Simulation summary

When SrLa3Ir (space group Imma) is calculated with r2SCAN, the states at Fermi level with spin-orbit coupling is 1.10 per eV per atom.

We ran r2SCAN on CoPa$_{2}$ZrS$_{5}$ (space group Cmc2$_{1}$, orthorhombic) and found that its states at Fermi level with spin-orbit coupling is 0.47 per eV per atom.